Calculated properties

We ran r2SCAN+U on V$_2$Fe$_2$O$_7$ [P-1, no. 2] and found that its unit cell volume (Z = 2) is 224.0 Å³.
We ran r²SCAN on CuAg$_5$Se$_4$ [Immm, no. 71] and found that its unit cell volume (20 atoms) is 412.2 Å³.
We ran r²SCAN on Li2Ba2Mn6P4OSe2 [I4/mmm] and found that its volume of the unit cell (34 atoms) is 662.0 Å³.
When NbS$_2$ [P-3m1, no. 164] is calculated with LDA, the unit cell volume (3 atoms) is 53.16 Å³.